Simulation summary

formula, space group, theory, result
YNbIr2Sb2, "Pmn21, orthorhombic", PBEsol, unit cell volume (12 atoms) 251.5 Å³; volume per atom 20.96 Å³
CaScCF, "R3m, rhombohedral", r²SCAN, "unit cell volume (hexagonal axes, 24 atoms) 397.9 Å³"
ZrOI2, "R3m, rhombohedral", r²SCAN+rVV10, unit cell volume (hexagonal axes) 290.8 Å³; number of atoms in the cell 12; volume per atom 24.23 Å³
U5Co9B4, "P6/mmm, hexagonal", r²SCAN, unit cell volume 229.7 Å³; number of atoms in the cell 18; volume per atom 12.76 Å³
MnRh2Ga4, "P4/mmm, tetragonal", BEEF-vdW, unit cell volume 108.1 Å³; number of formula units Z 1
B2 iron rhodium, "Pm-3m, cubic", PBEsol, unit cell volume 26.32 Å³; number of atoms in the cell 2
Sb2Se3, R-3c, r²SCAN, "unit cell volume (hexagonal axes, 30 atoms) 926.4 Å³"
Fe4N (tetrairon nitride), "P63/mmc, hexagonal", r²SCAN, unit cell volume (Z = 6) 333.0 Å³
In4AlP4Sb, "Cm, monoclinic", MACE-MPA-0 (machine-learned potential), unit cell volume 537.7 Å³; number of formula units Z 2
BS (boron monosulfide), "R-3m, rhombohedral", PBE, "unit cell volume (hexagonal axes, Z = 6) 198.1 Å³; volume per atom 16.51 Å³"
RuPt5, "Cmmm, orthorhombic", PBEsol, unit cell volume (12 atoms) 176.9 Å³; volume per atom 14.74 Å³
Hg3GeO2F6, "P-3m1, trigonal", r²SCAN+rVV10, unit cell volume (Z = 1) 191.8 Å³